InAl4N5 (indium aluminum nitride) (I-4) / HSE / volume of the unit cell 224.8 Å³ / number of formula units Z 2
Mg5ZnO6 (magnesium zinc oxide) (P31m) / GGA-PBEsol / unit cell volume (12 atoms) 142.3 Å³
Ge5Sb2Te5 (Cm) / r2SCAN+D4 / cell volume V (Z = 2) 669.1 Å³
HfTaNbCu intermetallic (F-43m) / HSE / unit-cell volume (Z = 4) 277.8 Å³
InNaO (indium sodium oxide) (P4/mmm) / GGA-PBEsol / unit cell volume (3 atoms) 49.70 Å³ / volume per atom 16.57 Å³
ordered In0.5Al0.5Sb (R3m) / PET-OMAD-S (machine-learned potential) / unit-cell volume (hexagonal axes, 12 atoms) 381.0 Å³
GaGeTe (C2/m) / vdW-DF / unit cell volume (12 atoms) 382.8 Å³
Co2HfSi2 (cobalt hafnium silicide) (I4/mmm) / GGA-PBE / unit-cell volume (Z = 2) 133.5 Å³
ScCu3In2O6 (scandium copper indium oxide) (C2/m) / MACE-MPA-0 (machine-learned potential) / unit cell volume (Z = 2) 335.1 Å³ / volume per atom 13.96 Å³
Fe3CoPdNi (Cm) / GGA-PBEsol / unit cell volume (12 atoms) 139.5 Å³ / volume per atom 11.63 Å³
CrRu3 intermetallic (P63/mmc) / r²SCAN / unit-cell volume (8 atoms) 107.3 Å³
Ta2Ru3 intermetallic (P2/m) / r²SCAN / cell volume 307.8 Å³ / number of atoms in the cell 20 / volume per atom 15.39 Å³
CsAgTe (cesium silver telluride) (P-6m2) / r2SCANh / unit cell volume (3 atoms) 113.2 Å³
BaSr2Lu4O9 (barium strontium lutetium oxide) (R32) / SevenNet-l3i5 (machine-learned potential) / cell volume V (hexagonal axes, Z = 3) 757.1 Å³
Li5InO4 (lithium indium oxide) (C2/m) / LDA / volume of the conventional unit cell 202.1 Å³ / number of atoms in the cell 20
CaAl2HfO6 (R32) / r²SCAN / unit cell volume (hexagonal axes) 293.3 Å³ / number of formula units Z 3
BiTe2S (Cmcm) / optB86b-vdW / unit cell volume 448.8 Å³ / number of atoms in the cell 16 / volume per atom 28.05 Å³
ordered Mg1.75Zn0.25Sn (P-43m) / PBEsol+D3(BJ) / unit cell volume (12 atoms) 289.5 Å³ / volume per atom 24.12 Å³
Sr2CuH6 (P-3m1) / mBEEF / cell volume 104.3 Å³ / number of formula units Z 1
Pd4Cu5 (I4/mmm) / EAM (force field) / cell volume V (Z = 2) 239.8 Å³
CdZnO2 (cadmium zinc oxide) (P3m1) / GGA-PBE / volume of the unit cell 174.1 Å³ / number of formula units Z 3
CaSc2O4 (calcium scandium oxide) (Cmcm) / PBE0 / unit cell volume 331.0 Å³ / number of formula units Z 4
GaB7N8 (Imm2) / GFN1-xTB (tight binding) / unit cell volume 335.3 Å³ / number of formula units Z 2 / volume per atom 10.48 Å³
Ba3PdO (barium palladium oxide) (R-3c) / r2SCAN+rVV10 / conventional cell volume (hexagonal axes) 880.2 Å³ / number of formula units Z 6
VMoN2 (vanadium molybdenum nitride) (P-3m1) / GGA-PBE / cell volume V 37.60 Å³ / number of atoms in the cell 4 / volume per atom 9.400 Å³
W4STe7 (Pm) / rev-vdW-DF2 / volume of the conventional unit cell 295.4 Å³ / number of formula units Z 1
Bi2CoFeO6 (bismuth cobalt iron oxide) (I4mm) / PBE+U / cell volume 275.8 Å³ / number of atoms in the cell 20
cubic perovskite SrNbO3 (Pm-3m) / r2SCAN+rVV10 / unit-cell volume (Z = 1) 65.35 Å³
Mg2CdSn3O6 (magnesium cadmium tin oxide) (Cm) / MACE-MPA-0+D3(BJ) (machine-learned potential) / conventional cell volume (24 atoms) 421.1 Å³
C16H22Fe3N2O20P4 (P-1) / r2SCAN+rVV10 / unit cell volume 651.2 Å³ / number of formula units Z 1 / volume per atom 9.720 Å³
MnZn intermetallic (Pm-3m) / r²SCAN (remark: doubtful) / volume of the unit cell (Z = 1) 28.77 Å³
Nb2Co2GaSb (niobium cobalt gallium antimonide) (I-42d) / r²SCAN / cell volume (24 atoms) 392.6 Å³ / volume per atom 16.36 Å³